| Compound | Symmetry | Theory | E above hull [meV atom⁻¹] | Cohesive energy of the solid [eV/atom] | N(E$_F$) [per eV per atom] | Band value of the electronic specific heat coefficient [mJ/(mol K²)] | Volumetric mass density [g/cm3] |
|---|---|---|---|---|---|---|---|
| cerium nickel nitride Ce$_2$NiN$_2$ | I4/mmm, no. 139 | r²SCAN | 0.0 | 5.79 | 0.64 | 7.55 | 7.93 |